Calculated properties

We ran r²SCAN on Al4PN3 (Pm-3m) (remark: doubtful: the cell and its end members may not have kept one structure) and found that its ΔH_mix relative to AlN (Fm-3m) and AlP (Fm-3m) is 586.6 meV atom⁻¹.